Computed values

time-dependent LDA run on AlBe2Re3 in P4/mmm, tetragonal finished: main peak of electron energy loss by TDDFT = 23.8 eV
time-dependent LDA run on B3Nb2 in Cmcm, orthorhombic finished: main peak of electron energy loss by TDDFT = 23.9 eV
time-dependent r2SCAN run on B13HOs8Ru2 in R3m, rhombohedral finished: main peak of electron energy loss by TDDFT = 28.9 eV
time-dependent r2SCAN run on Ru3Al2B2 in Cmmm finished: main peak of electron energy loss by TDDFT = 24.6 eV
time-dependent r2SCAN run on BeCrIrPt in P4mm, tetragonal finished: main peak of electron energy loss by TDDFT = 29.0 eV
time-dependent LDA run on Be4C3Mo in R-3m, rhombohedral finished: main peak of electron energy loss by TDDFT = 24.6 eV
time-dependent LDA run on BNbOs in P-62m, hexagonal finished: main peak of electron energy loss by TDDFT = 25.5 eV
time-dependent LDA run on Co2O6SrTh in P1, triclinic finished: main peak of electron energy loss by TDDFT = 31.5 eV